Calculated properties

pyrochlore Nd2O7Pt2, electrons as charge carriers; HSE06; Seebeck coefficient at 600 K (doping 1e+18 per cm³) -631 μV/K; Seebeck coefficient at 600 K (doping 1e+19 per cm³) -433 μV/K; Seebeck coefficient at 600 K (doping 1e+20 per cm³) -240 μV/K; Seebeck coefficient at 600 K (doping 1e+21 per cm³) -83 μV/K
Sn2OF5 (C2/m), electrons; r2SCAN + SOC; Seebeck coefficient at 600 K (doping 1e+18 per cm³) -496 μV/K; Seebeck coefficient at 600 K (doping 1e+19 per cm³) -300 μV/K; Seebeck coefficient at 600 K (doping 1e+20 per cm³) -126 μV/K
alpha-Sn (No. 227), holes; r2SCAN + SOC (remark: The undoped crystal's own electrons and holes change the coefficient by 10 μV/K or more up to 10¹⁹ per cm³ at 300 K, up to 10²⁰ at 600 K and up to 10²⁰ at 900 K, and the second set's often at heavier doping and lower temperature too. Those values, of which some even have their sign reversed, hang on the overlap, and on giving electrons and holes the same relaxation time. r2SCAN can close a real gap. HSE06 gives these bands no gap); Seebeck coefficient at 600 K (doping 1e+18 per cm³) -86 μV/K; Seebeck coefficient at 600 K (doping 1e+19 per cm³) -78 μV/K; Seebeck coefficient at 600 K (doping 1e+20 per cm³) 39 μV/K; Seebeck coefficient at 600 K (doping 1e+21 per cm³) 48 μV/K
Ba4Nb2O9 (No. 176), holes; HSE06 + SOC (remark: The holes are so heavy that they may hop rather than move in bands, which the calculation assumes); Seebeck coefficient at 600 K (doping 1e+18 per cm³) 800 μV/K; Seebeck coefficient at 600 K (doping 1e+19 per cm³) 602 μV/K; Seebeck coefficient at 600 K (doping 1e+20 per cm³) 403 μV/K; Seebeck coefficient at 600 K (doping 1e+21 per cm³) 205 μV/K
MgGeF6 (Fm-3m), holes; HSE06 + SOC; Seebeck coefficient at 600 K (doping 1e+18 per cm³) 865 μV/K; Seebeck coefficient at 600 K (doping 1e+19 per cm³) 666 μV/K; Seebeck coefficient at 600 K (doping 1e+20 per cm³) 468 μV/K; Seebeck coefficient at 600 K (doping 1e+21 per cm³) 269 μV/K
Ba3HfF10 (Cmcm), holes; r2SCAN + SOC (remark: The holes are so heavy that they may hop rather than move in bands, which the calculation assumes); Seebeck coefficient at 600 K (doping 1e+18 per cm³) 836 μV/K; Seebeck coefficient at 600 K (doping 1e+19 per cm³) 638 μV/K; Seebeck coefficient at 600 K (doping 1e+20 per cm³) 440 μV/K; Seebeck coefficient at 600 K (doping 1e+21 per cm³) 242 μV/K
olivine AsLiMgO4, holes; HSE06 + SOC; Seebeck coefficient at 600 K (doping 1e+18 per cm³) 741 μV/K; Seebeck coefficient at 600 K (doping 1e+19 per cm³) 543 μV/K; Seebeck coefficient at 600 K (doping 1e+20 per cm³) 347 μV/K; Seebeck coefficient at 600 K (doping 1e+21 per cm³) 165 μV/K
Ag2BeGeO4 (No. 82), electrons as charge carriers; HSE06 + SOC; Seebeck coefficient at 600 K (doping 1e+18 per cm³) -449 μV/K; Seebeck coefficient at 600 K (doping 1e+19 per cm³) -255 μV/K; Seebeck coefficient at 600 K (doping 1e+20 per cm³) -94 μV/K